DFT results

rhombohedral Ti2SnSe6 (R-3); r²SCAN+D3(BJ); volume of the conventional unit cell (hexagonal axes) 636.4 Å³; number of atoms in the cell 27
In8Pb2Bi (C2/m); DFT (r2SCAN); volume of the unit cell (Z = 2) 617.8 Å³; volume per atom 28.08 Å³
cubic CoHf3 (Pm-3n); MACE-MPA-0 (machine-learned potential); cell volume (8 atoms) 153.3 Å³
cubic ZrAg3NaS4 (P-43m); DFT (PBEsol); unit cell volume (9 atoms) 218.6 Å³
Y2Mo4O15 (P21/c); DFT (r2SCAN); unit-cell volume 669.1 Å³; number of formula units Z 2
cubic HgPb3S4 (P-43m); DFT (PBEsol); unit cell volume (Z = 1) 258.6 Å³
CdSi2As2 (I41/amd); DFT (r2SCAN); volume of the conventional unit cell (Z = 4) 466.8 Å³; volume per atom 23.34 Å³
cubic NbLaBa2O6 (Fm-3m); MACE-MPA-0 (machine-learned potential); unit cell volume (40 atoms) 675.8 Å³; volume per atom 16.90 Å³
Rh3PtGa2 (P2/m); DFT (r2SCAN); cell volume V (Z = 1) 83.76 Å³
rhombohedral strontium titanate (SrTiO3) (R3m); DFT (PBEsol); volume of the unit cell (hexagonal axes) 178.6 Å³; number of atoms in the cell 15; volume per atom 11.91 Å³
KAuSn (P63/mmc); DFT (PBE); volume of the unit cell 202.7 Å³; number of atoms in the cell 6; volume per atom 33.79 Å³
orthorhombic zinc chloride (ZnCl2) (Pnnm); DFT (r2SCAN); conventional cell volume (6 atoms) 125.3 Å³; volume per atom 20.89 Å³
tetragonal indium phosphide (InP) (P42/mnm); DFT (PBEsol); unit cell volume (8 atoms) 214.2 Å³
orthorhombic Cr2AlCsSe4 (F222); DFT (PBE); unit cell volume 1030 Å³; number of formula units Z 4; volume per atom 32.20 Å³
tetragonal ZnMg3O4 (P4/nmm); SevenNet-0 (machine-learned potential); unit cell volume 156.5 Å³; number of formula units Z 2
monoclinic TiCoScSi2 (C2/m); PET-OMat-S (machine-learned potential); unit cell volume 299.5 Å³; number of formula units Z 4; volume per atom 14.98 Å³
tetragonal K2SBrCl5 (I4mm); DFT (PBEsol); unit cell volume 463.9 Å³; number of atoms in the cell 18
cubic Ti3GeO (Pm-3m); MS-B86bl (remark: doubtful); cell volume (Z = 1) 69.79 Å³
monoclinic AlGa7As8 (Pm); GFN1-xTB (tight binding); volume of the unit cell 380.0 Å³; number of atoms in the cell 16; volume per atom 23.75 Å³
manganese aluminate spinel; RPBE; unit-cell volume (56 atoms) 579.6 Å³
orthorhombic Sn2Ni2Cu3Ag (Pmm2); DFT (PBEsol); unit cell volume (8 atoms) 112.4 Å³
trigonal Cr5B (P-3m1); DFT (r2SCAN); unit cell volume 67.26 Å³; number of atoms in the cell 6
CaMg2CdTeSe3 (Immm); PET-MAD-S 1.6 (machine-learned potential); volume of the conventional unit cell (16 atoms) 388.9 Å³
tetragonal Bi4Re2CaSr (P4mm); DFT (LDA); unit cell volume 201.9 Å³; number of atoms in the cell 8